PBEsol+DMFT gives Mn2CoZn (P4mm) (+0.75% biaxial strain in the (100) plane) a max. long-lived d moment (PM state) of 3.536 μ_B and a maximum equal-time d-shell moment of 3.674 μ_B.

DFT (r2SCAN) predicts that the (110) surface of Pr3SbO7 (Cmcm) (ending in half a plane of O over O, from the bulk band edges) (remark: 4f levels left out) has a surface ionization potential (IP) of 5.86 eV.

r²SCAN with HSE06 band edges predicts that an As vacancy in trigonal As2CaO6 (P-31m) (in the growth that favours it most) has a defect formation enthalpy with the Fermi energy at midgap of 8.11 eV.

hybrid DFT (HSE06) predicts that cubic CoGeMnZr (F-43m) (+1.5% biaxial strain in the (001) plane) has a mass per unit volume of 8.424 g/cm^3, an average nearest-neighbor distance of 2.610 Å, a minimum first-shell distance around Zr of 2.610 Å, a maximum first-shell bond length around zirconium of 2.610 Å and a lattice strain perpendicular to the (001) planes of -0.916 %.

r²SCAN+U gives SrMnSbO6 (P312) (at 600 K) a lattice thermal conductivity along the a axis within a single 100 nm grain of 1.6 W/mK, a lattice contribution to the thermal conductivity along b within one grain of size 100 nm of 1.6 W/mK and an intragranular κ_lat along the c axis (grain size 100 nm) of 1.1 W/mK.

PET-MAD-S 1.6 (machine-learned potential) gives Cs2K2BeAs2 (R-3m) a minimum optical phonon frequency ω_min at the Γ point (imaginary modes negative) of 30.49 cm-1, a direction-averaged lattice contribution to the thermal conductivity at 300 K of 0.699 W/mK, a basal-plane (⊥ c) lattice thermal conductivity at T = 300 K of 0.791 W/mK, a κph ∥ c at 300 K of 0.513 W/mK and a mean phonon thermal conductivity κph at 300 K, excluding phonon-isotope scattering of 0.699 W/mK.

G₀W₀@r²SCAN predicts that monoclinic CaClInO2 (C2/m) has a computed electronic energy gap Eg in the G0W0 approximation of 5.08 eV.

DFT (r2SCAN) gives cubic Cu15Ge4 (I-43d) a Bader volume averaged over Cu sites of 11.7 Å^3 and a Bader volume averaged over Ge sites of 14.6 Å^3.

rev-vdW-DF2 gives SiSe (Cmc21) a mass per unit volume of 3.66 g/cm^3 and a formation energy with respect to competing phases of 37 meV atom⁻¹.

r²SCAN, with independent particles predicts that tetragonal PtSiSm (I4_1md) has a film extinction coefficient at 365 nm of 1.40 and a film n at 365 nm of 2.34.

DFT-PBEsol predicts that monoclinic AsOsP (P2/m) has an atomic volume of 15.7 Å3/atom.

DFT (r2SCAN) predicts that Mg2Al7 (P-31m) has a ρλ along the worst axis of 7.09 ×10⁻¹⁶ Ω m².